[WC] GaAl2Au3Se6 [C2/m, no. 12] (remark: doubtful: it includes the strain energy of another functional's geometry): energy of mixing from AuAlSe2 and AuGaSe2 in the R-3m structure = 0.862 meV/atom